Crystal & Symmetry & System & Method & Result \\
\hline
Ta$_{3}$Fe$_{4}$Ga & R-3m, no. 166 & - & r²SCAN & free-carrier plasma frequency 1.64 eV; rms electron group velocity at E$_{F}$ 2.00 ×10⁵ m/s; ρλ 39.6 ×10⁻¹⁶ Ω m²; min. plasma freq. 1.57 eV; largest intraband plasma frequency 1.67 eV; ρλ product along the best axis 38.6 ×10⁻¹⁶ Ω m² \\
BaZrSi3O9 & P-6c2 & temperature: 300 & r²SCAN & r2SCAN-BTE phonon thermal conductivity at 300 K, maximised over all directions 3.41 W/m·K; isotopically pure average lattice thermal conductivity at 300 K (r2SCAN, BTE) 2.64 W/m·K; 4ph scattering rate Γ$_{4ph}$ normalised by the total rate for heat-carrying modes at 300 K (BTE with r2SCAN force constants) 9.0 %; phonon mean free path at 50% cumulative lattice thermal conductivity at 300 K (BTE, r2SCAN) 21.7 nm; lattice contribution to the thermal conductivity along a at 300 K (Boltzmann transport, r2SCAN functional) 2.19 W/m·K; r2SCAN lattice thermal conductivity κ$_{L}$ in the b direction at 300 K from the phonon Boltzmann equation 2.19 W/m·K \\